{"formula": "GaK₃Se₃", "sg": "No. 12", "xc": "r2SCAN+SOC", "spin-splitting energy ΔE (VB) [meV]": 0.00, "valence-band spin-splitting strength α_v [eV Å]": 0.00, "spin splitting of the conduction band [meV]": 0.00, "SOC-induced spin-splitting parameter α (conduction band) [eV Å]": 0.00}
{"formula": "Sr₂As₂S₅", "sg": "No. 29", "xc": "r2SCAN+SOC", "spin-splitting energy ΔE (VB) [meV]": 0.00, "spin splitting of the conduction band [meV]": 0.00}
{"formula": "C₁₈H₅₄B₂P₂Si₄", "sg": "No. 2", "xc": "r2SCAN+SOC", "spin-splitting energy ΔE (VB) [meV]": 0.00, "valence-band spin-splitting strength α_v [eV Å]": 0.00, "spin splitting of the conduction band [meV]": 0.00, "SOC-induced spin-splitting parameter α (conduction band) [eV Å]": 0.00}
{"formula": "Rb4AuI2Br", "sg": "P2/m", "xc": "r2SCAN+SOC", "spin-splitting energy ΔE (VB) [meV]": 0.00, "valence-band spin-splitting strength α_v [eV Å]": 0.00, "spin splitting of the conduction band [meV]": 0.00, "SOC-induced spin-splitting parameter α (conduction band) [eV Å]": 0.00}
{"formula": "RbNaZrBr6", "sg": "P-31c", "xc": "r2SCAN+SOC", "spin-splitting energy ΔE (VB) [meV]": 0.00, "valence-band spin-splitting strength α_v [eV Å]": 0.00, "spin splitting of the conduction band [meV]": 0.00, "SOC-induced spin-splitting parameter α (conduction band) [eV Å]": 0.00}
{"formula": "C12H24Al2F12N24Zn3", "sg": "R-3", "xc": "r2SCAN+SOC", "spin-splitting energy ΔE (VB) [meV]": 0.00, "valence-band spin-splitting strength α_v [eV Å]": 0.00, "spin splitting of the conduction band [meV]": 0.00, "SOC-induced spin-splitting parameter α (conduction band) [eV Å]": 0.00}
{"formula": "HfGaRbBr₆", "sg": "No. 163", "xc": "r2SCAN+SOC", "spin-splitting energy ΔE (VB) [meV]": 0.00, "valence-band spin-splitting strength α_v [eV Å]": 0.00, "spin splitting of the conduction band [meV]": 0.00, "SOC-induced spin-splitting parameter α (conduction band) [eV Å]": 0.00}
{"formula": "SnSrOSe", "sg": "No. 62", "xc": "r2SCAN+SOC", "spin-splitting energy ΔE (VB) [meV]": 0.00, "valence-band spin-splitting strength α_v [eV Å]": 0.00, "spin splitting of the conduction band [meV]": 0.00, "SOC-induced spin-splitting parameter α (conduction band) [eV Å]": 0.00}
{"formula": "beta-Ca₃N₂", "xc": "r2SCAN+SOC", "spin-splitting energy ΔE (VB) [meV]": 0.00, "valence-band spin-splitting strength α_v [eV Å]": 0.00, "spin splitting of the conduction band [meV]": 0.00, "SOC-induced spin-splitting parameter α (conduction band) [eV Å]": 0.00}
{"formula": "InBeRbF₄", "sg": "No. 11", "xc": "r2SCAN+SOC", "spin-splitting energy ΔE (VB) [meV]": 0.00, "valence-band spin-splitting strength α_v [eV Å]": 0.00, "spin splitting of the conduction band [meV]": 0.00, "SOC-induced spin-splitting parameter α (conduction band) [eV Å]": 0.00}
{"formula": "CeS₂Br₂", "sg": "No. 12", "xc": "r2SCAN+SOC", "spin-splitting energy ΔE (VB) [meV]": 0.00, "valence-band spin-splitting strength α_v [eV Å]": 0.00, "spin splitting of the conduction band [meV]": 0.00, "SOC-induced spin-splitting parameter α (conduction band) [eV Å]": 0.00}
{"formula": "WRaN₃", "sg": "No. 12", "xc": "r2SCAN+SOC", "spin-splitting energy ΔE (VB) [meV]": 0.00, "valence-band spin-splitting strength α_v [eV Å]": 0.00, "spin splitting of the conduction band [meV]": 0.00, "SOC-induced spin-splitting parameter α (conduction band) [eV Å]": 0.00}
{"formula": "ScCsP₂Se₄S₃", "sg": "No. 5", "xc": "r2SCAN+SOC", "spin-splitting energy ΔE (VB) [meV]": 62, "spin splitting of the conduction band [meV]": 3}
{"formula": "(H₃O)I·2H₂O", "sg": "No. 9", "xc": "r2SCAN+SOC", "spin-splitting energy ΔE (VB) [meV]": 0.00, "spin splitting of the conduction band [meV]": 0.00}
{"formula": "C17H16ClNO", "sg": "P21", "xc": "r2SCAN+SOC", "spin-splitting energy ΔE (VB) [meV]": 0.00, "spin splitting of the conduction band [meV]": 0.00}
{"formula": "C₄H₇NO₄", "sg": "No. 15", "xc": "r2SCAN+SOC", "spin-splitting energy ΔE (VB) [meV]": 0.00, "valence-band spin-splitting strength α_v [eV Å]": 0.00, "spin splitting of the conduction band [meV]": 0.00, "SOC-induced spin-splitting parameter α (conduction band) [eV Å]": 0.00}
{"formula": "TaS₂Br", "sg": "No. 63", "xc": "r2SCAN+SOC", "spin-splitting energy ΔE (VB) [meV]": 0.00, "valence-band spin-splitting strength α_v [eV Å]": 0.00, "spin splitting of the conduction band [meV]": 0.00, "SOC-induced spin-splitting parameter α (conduction band) [eV Å]": 0.00}
{"formula": "Hf₂CeBa₃O₉", "sg": "No. 164", "xc": "r2SCAN+SOC", "spin-splitting energy ΔE (VB) [meV]": 0.00, "valence-band spin-splitting strength α_v [eV Å]": 0.00, "spin splitting of the conduction band [meV]": 0.00, "SOC-induced spin-splitting parameter α (conduction band) [eV Å]": 0.00}
{"formula": "K2Na2SeS", "sg": "P4mm", "xc": "r2SCAN+SOC", "spin-splitting energy ΔE (VB) [meV]": 0.00, "spin splitting of the conduction band [meV]": 0.00}
{"formula": "SeF", "sg": "No. 1", "xc": "r2SCAN+SOC", "spin-splitting energy ΔE (VB) [meV]": 170, "spin splitting of the conduction band [meV]": 36, "SOC-induced spin-splitting parameter α (conduction band) [eV Å]": 0.31}
{"formula": "RbSi", "sg": "No. 218", "xc": "r2SCAN+SOC", "spin-splitting energy ΔE (VB) [meV]": 0.00, "spin splitting of the conduction band [meV]": 0.00}
{"formula": "Na₂Fr₃F₅", "sg": "No. 139", "xc": "r2SCAN+SOC", "spin-splitting energy ΔE (VB) [meV]": 0.00, "valence-band spin-splitting strength α_v [eV Å]": 0.00, "spin splitting of the conduction band [meV]": 0.00, "SOC-induced spin-splitting parameter α (conduction band) [eV Å]": 0.00}
{"formula": "Mg(SCN)₂·4H₂O", "sg": "No. 14", "xc": "r2SCAN+SOC", "spin-splitting energy ΔE (VB) [meV]": 0.00, "valence-band spin-splitting strength α_v [eV Å]": 0.00, "spin splitting of the conduction band [meV]": 0.00, "SOC-induced spin-splitting parameter α (conduction band) [eV Å]": 0.00}
{"formula": "ScBiRa₂O₆", "sg": "No. 225", "xc": "r2SCAN+SOC", "spin-splitting energy ΔE (VB) [meV]": 0.00, "valence-band spin-splitting strength α_v [eV Å]": 0.00, "spin splitting of the conduction band [meV]": 0.00, "SOC-induced spin-splitting parameter α (conduction band) [eV Å]": 0.00}
{"formula": "MgBiF₅", "sg": "No. 15", "xc": "r2SCAN+SOC", "spin-splitting energy ΔE (VB) [meV]": 0.00, "valence-band spin-splitting strength α_v [eV Å]": 0.00, "spin splitting of the conduction band [meV]": 0.00, "SOC-induced spin-splitting parameter α (conduction band) [eV Å]": 0.00}
{"formula": "C₁₈H₃₆F₆N₄NiO₆S₄", "sg": "No. 2", "xc": "r2SCAN+SOC", "spin-splitting energy ΔE (VB) [meV]": 0.00, "valence-band spin-splitting strength α_v [eV Å]": 0.00, "spin splitting of the conduction band [meV]": 0.00, "SOC-induced spin-splitting parameter α (conduction band) [eV Å]": 0.00}
{"formula": "In₆Br₅Cl", "sg": "No. 71", "xc": "r2SCAN+SOC", "spin-splitting energy ΔE (VB) [meV]": 0.00, "valence-band spin-splitting strength α_v [eV Å]": 0.00, "spin splitting of the conduction band [meV]": 0.00, "SOC-induced spin-splitting parameter α (conduction band) [eV Å]": 0.00}
{"formula": "beta-Li₃N", "xc": "r2SCAN+SOC", "spin-splitting energy ΔE (VB) [meV]": 0.00, "valence-band spin-splitting strength α_v [eV Å]": 0.00, "spin splitting of the conduction band [meV]": 0.00, "SOC-induced spin-splitting parameter α (conduction band) [eV Å]": 0.00}
{"formula": "Se", "sg": "C2/c", "xc": "r2SCAN+SOC", "spin-splitting energy ΔE (VB) [meV]": 0.00, "valence-band spin-splitting strength α_v [eV Å]": 0.00, "spin splitting of the conduction band [meV]": 0.00, "SOC-induced spin-splitting parameter α (conduction band) [eV Å]": 0.00}
{"formula": "CdMg₂O₃", "sg": "No. 164", "xc": "r2SCAN+SOC", "spin-splitting energy ΔE (VB) [meV]": 0.00, "valence-band spin-splitting strength α_v [eV Å]": 0.00, "spin splitting of the conduction band [meV]": 0.00, "SOC-induced spin-splitting parameter α (conduction band) [eV Å]": 0.00}
{"formula": "RhCs₃Br₆", "sg": "No. 12", "xc": "r2SCAN+SOC", "spin-splitting energy ΔE (VB) [meV]": 0.00, "valence-band spin-splitting strength α_v [eV Å]": 0.00, "spin splitting of the conduction band [meV]": 0.00, "SOC-induced spin-splitting parameter α (conduction band) [eV Å]": 0.00}
{"formula": "SnSr₂O₄", "sg": "No. 55", "xc": "r2SCAN+SOC", "spin-splitting energy ΔE (VB) [meV]": 0.00, "valence-band spin-splitting strength α_v [eV Å]": 0.00, "spin splitting of the conduction band [meV]": 0.00, "SOC-induced spin-splitting parameter α (conduction band) [eV Å]": 0.00}